Within DFT-r2SCAN, La2HfVN5 [Cmc2_1, #36] is found to have a NN V–N separation of 1.73 Å, a NN Hf–N separation of 2.03 Å and a NN La–N separation of 2.52 Å.

Within r2SCAN+rVV10, AgIn2Te3 [Imm2, #44] is found to have a NN Ag–Te separation of 2.80 Å and a NN In–Te separation of 2.84 Å.